Computed values

monoclinic Ba2BiO6Ta
functional: r²SCAN
ν of the strongest IR band: 87 cm⁻¹
I_IR of the strongest band: 2324 km/mol
total infrared intensity: 16123 km/mol
highest LO frequency of the IR-active modes: 642 cm⁻¹

orthorhombic Ge4Se9 [No. 29]
functional: r2SCAN+rVV10 and r2SCAN
ν of the strongest IR band: 247 cm⁻¹
I_IR of the strongest band: 472 km/mol
total infrared intensity: 1718 km/mol
highest LO frequency of the IR-active modes: 329 cm⁻¹

monoclinic lanthanum orthotantalate [No. 15]
functional: r²SCAN
ν of the strongest IR band: 542 cm⁻¹
I_IR of the strongest band: 1404 km/mol
total infrared intensity: 6318 km/mol
highest LO frequency of the IR-active modes: 820 cm⁻¹

monoclinic FeO3Rb3 [No. 12]
functional: r2SCAN+U and HSE06
ν of the strongest IR band: 575 cm⁻¹
I_IR of the strongest band: 662 km/mol
total infrared intensity: 2671 km/mol
highest LO frequency of the IR-active modes: 645 cm⁻¹

orthorhombic zinc metasilicate [No. 72]
functional: r²SCAN
ν of the strongest IR band: 933 cm⁻¹
I_IR of the strongest band: 880 km/mol
total infrared intensity: 3456 km/mol
highest LO frequency of the IR-active modes: 1141 cm⁻¹

fluorite ceric oxide
functional: r²SCAN
ν of the strongest IR band: 267 cm⁻¹
I_IR of the strongest band: 3684 km/mol
total infrared intensity: 3684 km/mol
highest LO frequency of the IR-active modes: 542 cm⁻¹
measured: zone-centre LO phonon = 597 cm⁻¹ (F1u mode)

hexagonal BiO19Ta7 [No. 182]
functional: r²SCAN
ν of the strongest IR band: 485 cm⁻¹
I_IR of the strongest band: 8035 km/mol
total infrared intensity: 49038 km/mol
highest LO frequency of the IR-active modes: 996 cm⁻¹

orthorhombic Ni2O7S [No. 31]
functional: r2SCAN+U and HSE06
ν of the strongest IR band: 1131 cm⁻¹
I_IR of the strongest band: 1106 km/mol
total infrared intensity: 5030 km/mol
highest LO frequency of the IR-active modes: 1224 cm⁻¹

triclinic F6MgV [No. 2]
functional: r2SCAN+U and HSE06
ν of the strongest IR band: 595 cm⁻¹
I_IR of the strongest band: 737 km/mol
total infrared intensity: 3437 km/mol
highest LO frequency of the IR-active modes: 751 cm⁻¹

monoclinic FeMgO12P4 [No. 15]
functional: r2SCAN+U and HSE06
ν of the strongest IR band: 1004 cm⁻¹
I_IR of the strongest band: 2464 km/mol
total infrared intensity: 12827 km/mol
highest LO frequency of the IR-active modes: 1374 cm⁻¹

orthorhombic FKNb2O6Sr [No. 71]
functional: r²SCAN
ν of the strongest IR band: 573 cm⁻¹
I_IR of the strongest band: 2431 km/mol
total infrared intensity: 12920 km/mol
highest LO frequency of the IR-active modes: 948 cm⁻¹

double perovskite La2LiO6Os
functional: r2SCAN and HSE06
ν of the strongest IR band: 359 cm⁻¹
I_IR of the strongest band: 1032 km/mol
total infrared intensity: 9404 km/mol
highest LO frequency of the IR-active modes: 684 cm⁻¹

monoclinic O4SnZr [No. 15]
functional: r²SCAN
ν of the strongest IR band: 395 cm⁻¹
I_IR of the strongest band: 880 km/mol
total infrared intensity: 5852 km/mol
highest LO frequency of the IR-active modes: 728 cm⁻¹

monoclinic thallous molybdate [No. 5]
functional: r²SCAN
ν of the strongest IR band: 774 cm⁻¹
I_IR of the strongest band: 1360 km/mol
total infrared intensity: 4825 km/mol
highest LO frequency of the IR-active modes: 903 cm⁻¹

monoclinic BaIr4S8 [No. 12]
functional: r²SCAN
ν of the strongest IR band: 245 cm⁻¹
I_IR of the strongest band: 289 km/mol
total infrared intensity: 1582 km/mol
highest LO frequency of the IR-active modes: 452 cm⁻¹

monoclinic La2MoO6 [No. 14]
functional: r²SCAN
ν of the strongest IR band: 331 cm⁻¹
I_IR of the strongest band: 1661 km/mol
total infrared intensity: 11039 km/mol
highest LO frequency of the IR-active modes: 705 cm⁻¹

monoclinic GeO5Sn3 [No. 4]
functional: r²SCAN
ν of the strongest IR band: 518 cm⁻¹
I_IR of the strongest band: 928 km/mol
total infrared intensity: 7778 km/mol
highest LO frequency of the IR-active modes: 760 cm⁻¹

orthorhombic MnNaO4V [No. 62]
functional: r2SCAN+U and HSE06
ν of the strongest IR band: 736 cm⁻¹
I_IR of the strongest band: 1069 km/mol
total infrared intensity: 4826 km/mol
highest LO frequency of the IR-active modes: 929 cm⁻¹

trigonal CaO8Zn7 [No. 156]
functional: r²SCAN
ν of the strongest IR band: 374 cm⁻¹
I_IR of the strongest band: 4128 km/mol
total infrared intensity: 8239 km/mol
highest LO frequency of the IR-active modes: 586 cm⁻¹

monoclinic CaO4Sr [No. 5]
functional: r²SCAN
ν of the strongest IR band: 248 cm⁻¹
I_IR of the strongest band: 426 km/mol
total infrared intensity: 1747 km/mol
highest LO frequency of the IR-active modes: 886 cm⁻¹

rhombohedral HgNa4P2 [No. 166]
functional: r2SCAN+rVV10 and r2SCAN
ν of the strongest IR band: 336 cm⁻¹
I_IR of the strongest band: 714 km/mol
total infrared intensity: 1611 km/mol
highest LO frequency of the IR-active modes: 377 cm⁻¹

tetragonal Ag3Al2InSe6 [No. 82]
functional: r2SCAN+rVV10 and r2SCAN
ν of the strongest IR band: 354 cm⁻¹
I_IR of the strongest band: 725 km/mol
total infrared intensity: 2615 km/mol
highest LO frequency of the IR-active modes: 381 cm⁻¹

rhombohedral zinc dinitrate [No. 148]
functional: r²SCAN
ν of the strongest IR band: 1370 cm⁻¹
I_IR of the strongest band: 2910 km/mol
total infrared intensity: 5211 km/mol
highest LO frequency of the IR-active modes: 1485 cm⁻¹

trigonal CrF6InV [No. 149]
functional: r2SCAN+U and HSE06
ν of the strongest IR band: 494 cm⁻¹
I_IR of the strongest band: 920 km/mol
total infrared intensity: 2441 km/mol
highest LO frequency of the IR-active modes: 571 cm⁻¹

monoclinic C12H18BaN8O10 [No. 5]
functional: r2SCAN+rVV10 and r2SCAN
ν of the strongest IR band: 2659 cm⁻¹
I_IR of the strongest band: 2985 km/mol
total infrared intensity: 22391 km/mol
highest LO frequency of the IR-active modes: 3498 cm⁻¹

CuZn2InSe4 [I-42m]
functional: r²SCAN
ν of the strongest IR band: 195 cm⁻¹
I_IR of the strongest band: 541 km/mol
total infrared intensity: 1250 km/mol
highest LO frequency of the IR-active modes: 234 cm⁻¹

monoclinic Mg2P2Se6 [No. 12]
functional: r2SCAN+rVV10 and r2SCAN
ν of the strongest IR band: 216 cm⁻¹
I_IR of the strongest band: 658 km/mol
total infrared intensity: 2364 km/mol
highest LO frequency of the IR-active modes: 459 cm⁻¹

tetragonal Ca3Mn2O8Sr [No. 99]
functional: r2SCAN+U and HSE06
ν of the strongest IR band: 344 cm⁻¹
I_IR of the strongest band: 3682 km/mol
total infrared intensity: 19191 km/mol
highest LO frequency of the IR-active modes: 836 cm⁻¹

orthorhombic thallium(I) dihydrogen phosphite [No. 33]
functional: r²SCAN
ν of the strongest IR band: 2796 cm⁻¹
I_IR of the strongest band: 1842 km/mol
total infrared intensity: 7161 km/mol
highest LO frequency of the IR-active modes: 2852 cm⁻¹

monoclinic silver fluorophosphate [No. 15]
functional: r²SCAN
ν of the strongest IR band: 1081 cm⁻¹
I_IR of the strongest band: 644 km/mol
total infrared intensity: 3159 km/mol
highest LO frequency of the IR-active modes: 1148 cm⁻¹

orthorhombic NbRh2Sb2Y [No. 31]
functional: r²SCAN
ν of the strongest IR band: 210 cm⁻¹
I_IR of the strongest band: 350 km/mol
total infrared intensity: 1880 km/mol
highest LO frequency of the IR-active modes: 264 cm⁻¹

CdCl2-type cadmium dibromide
functional: r2SCAN+rVV10 and r2SCAN
ν of the strongest IR band: 113 cm⁻¹
I_IR of the strongest band: 217 km/mol
total infrared intensity: 256 km/mol
highest LO frequency of the IR-active modes: 183 cm⁻¹